HSE06 gives ordered YAgTe1.5S0.5 (Cm, no. 8) (remark: doubtful: it includes the strain energy of another functional's geometry) an enthalpy of mixing ΔH_mix from the P-421m end members YAgS2 and YAgTe2 of 17.15 meV per atom.